Computed values

When Fr2AsOF5 [#107] is calculated with r2SCAN+D4, the cell volume per atom is 21 Å³ per atom.

When V2BaTeO8 [#12] is calculated with DFT (r2SCAN), the energy separation between the two highest valence bands is 1.60 eV.

When a random alloy of Cu1.5Au0.5O [Pn-3m] is calculated with hybrid DFT (HSE06), the calculated energy gap including spin-orbit interaction is 1.57 eV, the calculated bowing parameter b of the energy gap is 0.57 eV and the optical bowing coefficient including spin–orbit interaction is 0.45 eV.

We ran DFT (r2SCAN) on CsCr3Se3 [P63/m] and found that its nearest-neighbour bond length d(Cr–Se) is 2.54 angstrom and its nearest-neighbour bond length d(Cs–Se) is 3.74 angstrom.

We ran DFT (r2SCAN) on AlHf4C2Se [#187] and found that its total DOS at the Fermi energy calculated with SOC is 0.18 per eV per atom.

When a (010)-oriented surface of Hg2CdTe3 [#9] (6.9 Å film) is calculated with N12, the E_vac − E_VBM is 4.7 eV.

We ran DFT (r2SCAN) on ordered Sn0.5Si0.5As [#122] and found that its lowest optical phonon frequency at Γ (imaginary shown as negative) is 48.15 1/cm.

When Sr3Pt7Ga2 [R-3m] is calculated with DFT (r2SCAN), the nearest-neighbour bond length d(Pt–Ga) is 2.53 angstrom, the Pt–Pt nearest-neighbor distance is 2.78 angstrom, the nearest-neighbour bond length d(Sr–Ga) is 3.25 angstrom and the nearest-neighbour bond length d(Sr–Pt) is 3.25 angstrom.

We ran hybrid DFT (HSE06) on YLi2AsO [#123] and found that its calculated min. direct gap is 0.47 eV, its calculated energy gap including spin-orbit interaction is 0.34 eV and its calculated lowest direct bandgap including spin-orbit interaction is 0.34 eV.

When SnZnCuHf [#47] is calculated with DFT (r2SCAN), the average Hf Bader charge is 1.36 e, the average Cu Bader charge is -0.50 e, the average Zn Bader charge is -0.31 e and the average Sn Bader charge is -0.54 e.

When RhWTa6 [#139] is calculated with DFT (r2SCAN), the single-crystal elastic constant C11 is 362 GPa, the single-crystal elastic constant C12 is 174 GPa, the single-crystal elastic constant C13 is 169 GPa, the single-crystal elastic constant C33 is 325 GPa, the single-crystal elastic constant C44 is 106 GPa and the single-crystal elastic constant C66 is 92.1 GPa.

When InGa4P2Bi3 [#119] is calculated with DFT (r2SCAN), the lowest optical phonon frequency at Γ (imaginary shown as negative) is -26.68 1/cm.

We ran r2SCAN+rVV10 on Fr3O4At [#44] and found that its O 2p orbital occupancy per atom is 5.0, its barycentre of the filled part of the O 2p band referenced to the valence band edge Ev is -2.00 eV, its At 6p orbital occupancy per atom is 2.2 and its barycentre of the filled part of the At 6p band referenced to the valence band edge Ev is -4.93 eV.

We ran DFT (r2SCAN) on Ag5Au3 [I-4m2] and found that its mean atoms-in-molecules (AIM) basin volume for Ag is 16.2 Å³ and its mean atoms-in-molecules (AIM) basin volume for Au is 19.3 Å³.

We ran r2SCAN+rVV10 on TlNaGe2Cl6 [#15] and found that its cell volume per atom is 28 Å³ per atom.

We ran DFT (r2SCAN) on the 121Sb Mössbauer spectrum of Ba2Pd6GaSb [R-3m] and found that its Sb Mössbauer isomer shift with respect to InSb is 2.71 mm/s, its quadrupole coupling eQV_zz at the Sb site is -2.54 mm/s, its electric field gradient (EFG) Vzz at antimony nuclei is 5.80 ×10²¹ V/m² and its quadrupole asymmetry parameter for antimony is 0.00.

When TlPrSe2O6 [#15] is calculated with hybrid DFT (HSE06) (remark: 4f levels left out), the calculated min. direct gap is 4.86 eV, the calculated energy gap including spin-orbit interaction is 4.77 eV and the calculated lowest direct bandgap including spin-orbit interaction is 4.79 eV.

We ran r2SCAN+U on BeCuO2 [#92] and found that its net spin moment is 0.2 μ_B/atom.

We ran DFT (r2SCAN) on magnesium chromate (MgCrO4) [#63] and found that its calculated min. direct gap is 2.76 eV.

We ran r2SCAN with spin–orbit coupling on holes in TbNaSe2 [#166] and found that its 900 K Seebeck coefficient when doped to 1e+18 carriers per cubic centimeter is 680 μV/K, its 900 K Seebeck coefficient when doped to 1e+19 carriers per cubic centimeter is 482 μV/K, its 900 K Seebeck coefficient when doped to 1e+20 carriers per cubic centimeter is 291 μV/K and its 900 K Seebeck coefficient when doped to 1e+21 carriers per cubic centimeter is 126 μV/K.

We ran r2SCAN+U on W3O7F [#65] and found that its modulus of rigidity (G) is 131 GPa, its Young modulus is 337 GPa, its Poisson's ratio (μ) is 0.29, its crystallographic density Dx is 8.79 g cm⁻³, its bulk modulus is 262 GPa and its universal anisotropy index A^U is 2.4.

When V2HfO6 [#8] is calculated with r2SCAN+U, the energy above hull (E_hull) is 70 meV per atom, the crystallographic density Dx is 6.20 g cm⁻³ and the formation enthalpy with spin-orbit coupling is -2.872 eV per atom.

When Pb3Mg2S3Se2 [#166] is calculated with PET-MAD-S 1.6 (machine-learned potential), the lowest optical phonon frequency at Γ (imaginary shown as negative) is 33.98 1/cm.

We ran DFT (r2SCAN) on Al2Pd4MgY [#166] and found that its optical dielectric constant (real part, 633 nm) is -10 and its imaginary part of the dielectric constant at a wavelength of 633 nm is 6.3.

We ran DFT (r2SCAN) on MoTi3Bi6O18 [#1] and found that its cell volume per atom is 13 Å³ per atom.

When Ga2PdNiLa [#129] is calculated with DFT (r2SCAN), the nearest-neighbour bond length d(Ni–Ga) is 2.39 angstrom, the nearest-neighbour bond length d(Pd–Ga) is 2.55 angstrom and the nearest-neighbour bond length d(La–Ga) is 3.22 angstrom.

We ran r2SCAN with HSE06 band edges on Li at the Sr position (LiSr) in double perovskite NbInSr2O6 [#14] and found that its ZPL energy for electron capture by the 0 charge state is 4.38 eV, its lattice relaxation energy for electron capture by the 0 charge state is 1.18 eV, its ⟨ħω⟩ (e⁻ capture, initial q = 0) is 48 meV, its lower-bound estimate of the Huang–Rhys parameter S for electron trapping in charge state 0 is 24.6, its classical barrier for electron capture by multiphonon emission at a center of charge 0 is 2.16 eV and its Eem (radiative e⁻ capture, initial charge 0) is 3.20 eV.

We ran DFT (r2SCAN) on the (010) surface of Ge(TeO3)2 [P21/c] (ending in O over O, TeO and Ge, from the bulk band edges) and found that its E_vac − E_VBM is 8.3 eV.

When CaRhSn [P4/nmm] is calculated with DFT (r2SCAN), the total DOS at the Fermi energy calculated with SOC is 0.59 per eV per atom.

When Ba4As3 [I-43d] is calculated with DFT-LDA, the crystallographic density Dx is 5.65 g cm⁻³, the energy relative to competing phases is 37 meV per atom and the DOS at EF is 1.20 per eV per atom.

We ran DFT (r2SCAN) on Al12PdSc4 [#229] and found that its modulus of rigidity (G) is 66.8 GPa, its Young modulus is 163 GPa, its Poisson's ratio (μ) is 0.22, its crystallographic density Dx is 3.45 g cm⁻³, its bulk modulus is 96.9 GPa and its universal anisotropy index A^U is 0.00.

When the He interstitial (He_{i}) in Al12Pd7 [#156] is calculated with DFT (r2SCAN) (remark: in a cell of 19 atoms), the Eb of one added He atom is -1.07 eV and the excess volume of the cell with one added He atom over the pristine cell is 13.2 Å³.